Formula & Symmetry & Method & Remark & Result \\
\hline
TiNi2Ir & P4/mmm & r2SCAN meta-GGA & - & Curie temperature 173 K; mean field temperature 198 K; Curie Weiss temperature 198 K; magnon bandwidth 524 meV \\
tetragonal Cs$_{2}$NiBr$_{5}$ & No. 107 & r2SCAN+U+rVV10 & - & Curie temperature 74 K; mean field temperature 95 K; Curie Weiss temperature 95 K; magnon bandwidth 94 meV; spin wave stiffness 433 meV Å²; exchange stiffness 0.60 pJ/m \\
orthorhombic ZrMnNi & No. 74 & r2SCAN meta-GGA & - & Curie temperature 771 K; mean field temperature 905 K; Curie Weiss temperature 905 K; magnon bandwidth 247 meV \\
V3CrMn4 & P4/mmm & r2SCAN meta-GGA & may be wrong, to judge by measurements & Curie temperature 2870 K \\
Pd2Pt & I4/mmm & r2SCAN meta-GGA & - & Curie temperature 271 K; mean field temperature 332 K; Curie Weiss temperature 332 K; magnon bandwidth 695 meV \\
Cu3MgNi4O12 & Im-3 & r2SCAN meta-GGA & - & Curie temperature 425 K; mean field temperature 586 K; Curie Weiss temperature 586 K; magnon bandwidth 850 meV \\
Fr3RbHg2F9 & P-3m1 & r2SCAN meta-GGA & - & Curie temperature 114 K; mean field temperature 283 K; Curie Weiss temperature 251 K \\
Ti4Mn3Au & P4/mmm & r2SCAN meta-GGA & - & Curie temperature 632 K; mean field temperature 927 K; Curie Weiss temperature 926 K \\